ReSbO6 [R-3] by r2SCAN meta-GGA -> net magnetic moment per formula unit 0.00 μB
ZrNbTe$_{4}$ [C2/m] by r2SCAN+rVV10 -> total magnetic moment 0.00 μB per formula unit
Os$_{3}$Sn$_{7}$ [Im-3m] by DFT (PBE) -> total magnetic moment 0.00 μB per formula unit
Mn$_{2}$O(CO$_{3}$) [Cc] by r2SCAN+U -> net magnetic moment 0.00 μB/formula unit
Fe6Ti4O15 [P-1] by r2SCAN+U (remark: the magnetic order is undecided) -> total spin moment per formula unit 16.0 μB
KAs [Cmcm] by HSE06+D3 -> magnetic moment per formula unit 0.00 μB
MnPtFe4 [Cmmm] by r2SCAN meta-GGA (remark: another spin order may be lower) -> net magnetic moment 15.33 μB/formula unit
V9Ge2Si [P-4m2] by DFT (PBE) -> magnetic moment per formula unit 0.01 μB
Na3Tl4 [R-3m] by r2SCAN meta-GGA -> net moment 0.00 μB per formula unit
Mn3O4 [I41/amd] by HSEsol (remark: not the ground state) -> magnetic moment 13.00 μB/formula unit
Sm-211 (BaSm$_{2}$CuO$_{5}$) by DFT (PBE) (remark: in its own antiferromagnetic order; 4f moments left out) -> total magnetic moment 0.00 μB/formula unit
La3Mn2Ge7 [Cmmm] by r2SCAN meta-GGA -> total magnetic moment per formula unit 0.00 μB
Nd$_{28}$C$_{2}$O$_{41}$ [P-3] by r2SCAN meta-GGA (remark: 4f moments left out) -> net moment per formula unit 0.00 μB
LiGdSn2 [Cmcm] by r2SCAN meta-GGA -> total magnetic moment 0.00 μB per formula unit
Cs$_{2}$Cu$_{3}$InS$_{4}$ [C222] by r2SCAN meta-GGA -> magnetic moment per formula unit 0.00 μB
Fe$_{2}$Al$_{3}$Si [Fd-3m] by r2SCAN meta-GGA -> magnetic moment 0.00 μB per formula unit